compound, symmetry, theory, result
In2GaAlP4, I-4, revTPSS, cell volume V 367.4 Å³; number of formula units Z 2; volume per atom 22.96 Å³
Y2TeH4, R-3m, MACE-MPA-0 (machine-learned potential), cell volume V (hexagonal axes) 294.3 Å³; number of formula units Z 3; volume per atom 14.01 Å³
LiGe2P3, Cc, r2SCAN meta-GGA, cell volume V 486.4 Å³; number of atoms in the cell 24
VMo2N3, R32, MS-PBEl, cell volume V (hexagonal axes) 173.1 Å³; number of formula units Z 3; volume per atom 9.617 Å³
V5Mg, Cmmm, r2SCAN+D3(BJ)-ATM, cell volume V (12 atoms) 168.8 Å³
In2Te3, R-3m, vdW-DF-cx, cell volume V (hexagonal axes) 463.5 Å³; number of formula units Z 3
W2RuCu, Cmmm, HISS, cell volume V (8 atoms) 112.4 Å³; volume per atom 14.04 Å³
Li2AgSb, F-43m, DFT (PBEsol), cell volume V (Z = 4) 280.5 Å³